First-principles data

With LAK, we obtain for AgBiP2Se6 [R-3] a conventional cell volume (hexagonal axes) of 1687 Å³, a number of atoms in the cell of 60 and a volume per atom of 28.12 Å³.